optB86b-vdW predicts that D022 tantalum trialuminide ((001) biaxial strain, ε = +2%) (remark: without LO-TO splitting) has a highest zone-center phonon of 325 cm⁻¹.

CHGNet 0.3.0+D3(BJ) (machine-learned potential) gives C14H16Cu2N8S4 in P-1 (pressure: 1 GPa) (remark: without LO-TO splitting) a highest zone-center phonon of 3305 cm⁻¹.

SevenNet-0 (machine-learned potential) gives lanthanum gadolinium oxide in P2/c (remark: without LO-TO splitting) a highest zone-center phonon of 510 cm⁻¹.

DFT (r2SCAN) gives Pd4Au in Immm (+0.5% biaxial strain in the (010) plane) (remark: without LO-TO splitting) a highest zone-center phonon of 197 cm⁻¹.

DFT (r2SCAN) gives ordered CoGa0.2Al0.8 in P4/mmm (remark: without LO-TO splitting) a highest zone-center phonon of 430 cm⁻¹.

DFT (r2SCAN) gives Gd3ScS in Pm-3m (remark: without LO-TO splitting) a highest zone-center phonon of 324 cm⁻¹.

PET-MAD-S 1.6+D3(BJ) (machine-learned potential) gives FrAgHgS2 in I-4m2 (remark: without LO-TO splitting) a highest zone-center phonon of 239 cm⁻¹.

DFT (PBEsol) predicts that ordered Mg0.5Cd0.5PtIn in P-4m2 ((001) biaxial strain, ε = +2%) (remark: without LO-TO splitting) has a highest zone-center phonon of 250 cm⁻¹.

DFT (r2SCAN) gives BaSrAg4Ge2Si2 in Amm2 (+3% biaxial strain in the (001) plane) (remark: without LO-TO splitting) a highest zone-center phonon of 312 cm⁻¹.

DFT (r2SCAN) gives Al6Sr4O12Te sodalite (remark: without LO-TO splitting) a highest zone-center phonon of 954 cm⁻¹.

DFT (PBEsol) predicts that the Sr-Ca-Au compound SrCa2Au in P4mm (remark: without LO-TO splitting) has a highest zone-center phonon of 176 cm⁻¹.

HISS gives palladium silver arsenide (Pd2AgAs) in Fm-3m (remark: without LO-TO splitting) a highest zone-center phonon of 177 cm⁻¹.

LDA+U predicts that K2UF6 in P-62m (remark: doubtful; without LO-TO splitting) has a highest zone-center phonon of 466 cm⁻¹.

PET-MAD-S 1.6 (machine-learned potential) predicts that the Ni-Sn compound NiSn in P6_3/mmc (uniaxially strained by +1.5% along [0001]) (remark: without LO-TO splitting) has a highest zone-center phonon of 246 cm⁻¹.

r2SCAN+rVV10 predicts that barium silver tin sulfide (BaAg2SnS4) in I222 (remark: without LO-TO splitting) has a highest zone-center phonon of 353 cm⁻¹.

MACE-MPA-0 (machine-learned potential) gives the In-Au-Cu-Sn compound InAuCu2Sn8 in I4/mmm (remark: without LO-TO splitting) a highest zone-center phonon of 130 cm⁻¹.